Simulation summary

When LaCdAl [Imma] is calculated with PBE, the energy of formation is -0.39 eV/atom.

We ran r²SCANh on Cu8B24S13 [P1, No. 1] and found that its energy of formation is -0.36 eV/atom.